Calculated properties

According to HSE06 with spin-orbit coupling where it matters, at 300 K, ordered CdTe0.875S0.125 (F-43m, No. 216) has a HSE06 density-of-states hole mass m_dh of 0.83 m_e.